According to DFT (PBEsol), the neutral V_Si defect in Hf4CuSi in P4/mcc (24-atom supercell) has a DOS within ~0.4 eV of EF of 1.032 states/eV per atom.
According to BEEF-vdW, La6P2SeS3 in C2 has a DOS within ~0.4 eV of EF of 0.544 states/eV per atom.
At the HLE17 level, SnMo3S2Se6 in P3m1 shows a DOS within ~0.4 eV of EF of 0.216 states/eV per atom.
According to r2SCAN meta-GGA, WNi14Ga in P4/mmm has a DOS within ~0.4 eV of EF of 0.967 states/eV per atom, a near-EF spin polarization of -59.64 % and a largest atomic spin magnetic moment of 0.967 μB.
According to DFT (PBEsol), Zr2Fe8SiGe3 in Amm2 (antiferromagnetic order between adjacent (100) planes) has a DOS within ~0.4 eV of EF of 0.989 states/eV per atom, a near-EF spin polarization of 1.55 %, a largest atomic spin magnetic moment of 1.241 μB and a ΔE relative to the FM-initialized calculation of 11.05 meV per Fe atom.
At the r2SCAN meta-GGA level, C15 TaCr2 shows a DOS within ~0.4 eV of EF of 0.947 states/eV per atom.
At the r2SCAN meta-GGA level, N substituting for O (next to 2 Ir) in Ba3CaIr2O9 in P-3m1 (11.1% N) shows a DOS within ~0.4 eV of EF of 0.209 states/eV per atom, a near-EF spin polarization of -32.64 %, a cell spin magnetic moment of 0.998 μB and a largest atomic spin magnetic moment of 0.209 μB.
At the DFT (PBEsol) level, TaNbMo2C2 in P3m1 shows a DOS within ~0.4 eV of EF of 0.372 states/eV per atom.